DFT results

Within r2SCAN+rVV10, monoclinic gallium antimonate (space group P2₁/c, no. 14) is found to have a CB to CB+1 separation ΔE at the CBM k-point of 4.07 eV, a smallest separation ΔE_min to the next band for near-edge hole states of 0.49 eV, a smallest principal effective mass of holes of 1.27 m₀, an effective hole mass m_h* along the direction of largest mass of 2.05 m₀, an abs(E_v↑ − E_v↓) of 0.00 eV and a VB1–VB2 splitting at the VBM of 0.61 eV. Within r2SCAN+rVV10, orthorhombic praseodymium chromite is found to have a CB to CB+1 separation ΔE at the CBM k-point of 0.07 eV, a smallest separation ΔE_min to the next band for near-edge hole states of 0.00 eV, a smallest principal effective mass of holes of 4.23 m₀, an effective hole mass m_h* along the direction of largest mass of 5.06 m₀, an abs(E_v↑ − E_v↓) of 0.00 eV and a VB1–VB2 splitting at the VBM of 0.00 eV.